Calculated properties

Compound  Symmetry  Case  Method  Result
Co2La3O9Sc  P-3m1  -  r²SCAN+U  heat of formation -2.97 eV/atom
LaCoPtSi2  P4/nmm  spins ferromagnetic  PBEsol  cell volume per atom 16.8 Å3/atom
ZnAlAsSe  R3m  Ni on Zn's site  r²SCAN with HSE06 band edges  number of unpaired electrons in the 0 charge state 2; number of unpaired electrons in the -1 charge state 1
AgCu2Pr2  Cmmm  -  r2SCAN  D_calc 7.63 g/cm3; energy relative to competing phases 6 meV atom⁻¹; D(E_F) 0.59 per eV per atom